Calculated properties

Compound	Symmetry	Theory	Result
FeAsO4	I4_1md, #109	r2SCAN+U	unit cell volume (Z = 4) 236.6 Å³; volume per atom 9.860 Å³
CsNaTiO3	Cmcm, #63	r2SCAN+rVV10	unit cell volume 371.5 Å³; number of formula units Z 4
SnGeSi4O12	C2	rigid-ion Morse (force field)	unit cell volume (Z = 2) 513.8 Å³
Rh2Ag	P-3m1, #164	MACE-MPA-0 (machine-learned potential)	unit cell volume (Z = 1) 45.84 Å³